Simulation summary

The (210) surface of Ca<sub>3</sub>AlO (Pm-3m) was studied in DFT-PBEsol, where its γ<sub>surf</sub> equals 0.94 J/m².
The (001) surface of BaIr<sub>2</sub>B<sub>2</sub> (I4/mmm) was studied in DFT-r2SCAN, where its γ<sub>surf</sub> equals 0.89 J/m².
The (11-20) surface of BaCa<sub>2</sub>Br<sub>6</sub> (P-31m) (14.7 Å slab) was studied in r2SCAN+D3(BJ)+SOC (remark: doubtful: it includes the strain energy of another functional's geometry), where its γ<sub>surf</sub> equals 0.34 J/m².
The (10-11) surface of platinum monoboride (R-3m) was studied in r2SCAN+D4, where its γ<sub>surf</sub> equals 2.18 J/m².
the RbK2P (210) surface (Fm-3m) was studied in DFT-r2SCAN, where its γ<sub>surf</sub> equals 0.27 J/m².
Within DFT-r2SCAN, the (001) surface of Sr<sub>2</sub>CrN<sub>3</sub> (P-1) (top layer N, then Sr) is found to have a γ<sub>surf</sub> of 0.96 J/m².
Within r2SCAN+rVV10, the (100) surface of AgAlGeSe4 (I-4) is found to have a γ<sub>surf</sub> of 0.73 J/m².
Within r2SCAN+rVV10, the (110) surface of Li3PS4 (Pmn21) is found to have a γ<sub>surf</sub> of 0.34 J/m².
The (113) surface of TiTaPt<sub>4</sub>Zn<sub>2</sub> (P4/mmm) was studied in DFT-r2SCAN, where its γ<sub>surf</sub> equals 1.73 J/m².
The (100) surface of CaPtGa<sub>4</sub> (Cmcm) was studied in r2SCAN+rVV10, where its γ<sub>surf</sub> equals 1.18 J/m².
Within DFT-r2SCAN, the (111) surface of Ba<sub>6</sub>Sn<sub>2</sub>NH (Fm-3m) is found to have a γ<sub>surf</sub> of 0.52 J/m².
Within DFT-r2SCAN, the (010) surface of TaNbW<sub>2</sub>S<sub>8</sub> (Pmm2) is found to have a γ<sub>surf</sub> of 0.05 J/m².
The (0001) surface of trigonal lutetium trihydride (top layer 3 H, then H) was studied in DFT-r2SCAN, where its γ<sub>surf</sub> equals 0.61 J/m².
Within DFT-r2SCAN, the (001) surface of TiAl<sub>2</sub> (I4<sub>1</sub>/amd) is found to have a γ<sub>surf</sub> of 1.72 J/m².
The (11-20) surface of Rb3Cr(OH)6 (R-3c) (ending in 2 Rb over 2 O) was studied in r2SCAN+U, where its γ<sub>surf</sub> equals 0.32 J/m².
Within DFT-PBEsol, the (211) surface of NbNi<sub>8</sub> (I4/mmm) is found to have a γ<sub>surf</sub> of 2.76 J/m².
The (010) surface of CdHg<sub>2</sub>S<sub>3</sub> (Imm2) (12.4 Å slab) was studied in DFT-r2SCAN, where its γ<sub>surf</sub> equals 0.25 J/m².
Within DFT-r2SCAN, the (10-10) surface of V<sub>3</sub>Mn<sub>3</sub>RuGa (R-3m) is found to have a γ<sub>surf</sub> of 2.23 J/m².
Within DFT-r2SCAN, the (101) surface of Sr2IrSbO6 (P21/c) is found to have a γ<sub>surf</sub> of 1.08 J/m².
Within DFT-r2SCAN, the (001) surface of low-temperature Co<sub>3</sub>Sn<sub>2</sub> (top layer Sn, then 3 Co) is found to have a γ<sub>surf</sub> of 1.14 J/m².
The (11-1) surface of Cu<sub>2</sub>HgSiSeS<sub>3</sub> (Cm) was studied in DFT-r2SCAN, where its γ<sub>surf</sub> equals 0.43 J/m².
The (20-1) surface of Zr<sub>8</sub>C<sub>4</sub>N<sub>3</sub> (C2/m) was studied in DFT-r2SCAN, where its γ<sub>surf</sub> equals 1.72 J/m².
Within DFT-r2SCAN, the (001) surface of Cr<sub>2</sub>SiO<sub>5</sub> (I4<sub>1</sub>/amd) (remark: may be polar) is found to have a γ<sub>surf</sub> of 3.02 J/m².
Within DFT-HSE06, the (110) surface of Au<sub>2</sub>Ag<sub>3</sub>Cu<sub>2</sub> (Cmmm) (12.0 Å slab) (remark: doubtful: it includes the strain energy of another functional's geometry) is found to have a γ<sub>surf</sub> of 1.01 J/m².